r2SCAN meta-GGA predicts that BaS8 (P2/c) has a total magnetic moment of 0.00 μB per formula unit.
r2SCAN+D4 gives Br3GaSe6 (C2/m) a total magnetic moment of 0.00 μB per formula unit.
r2SCAN meta-GGA predicts that pyrite-type CuSe2 has a total magnetic moment of 0.00 μB per formula unit.
r2SCAN meta-GGA predicts that NiPSc (F-43m) has a total magnetic moment of 0.00 μB per formula unit.